First-principles data

SiSn [R3m] by GFN1-xTB (tight binding) -> unit-cell volume (hexagonal axes) 1138 Å³, number of formula units Z 21, volume per atom 27.09 Å³